DFT results

hexagonal NbWMn4 (P63mc), u: 6.4, j: 0.82, double counting: fixed, bands: r2scan, kelvin: 600 / r2SCAN+DMFT at 600 K with U = 6.4 eV, J = 0.82 eV and a fixed double counting, paramagnetic / PM-state E_gap (DMFT): 0.0 eV / maximum persistent local magnetic moment along one axis in the paramagnetic state (DMFT): 1.03 μ_B / maximum DMFT instantaneous local moment √⟨m_z²⟩: 2.33 μ_B